DFT results

We ran rMS-RPBEl on Al2Fe8Si in No. 12 (spin polarisation off) and found that its density of states N(E) averaged over approximately EF ± 0.4 eV is 1.331 states/eV per atom.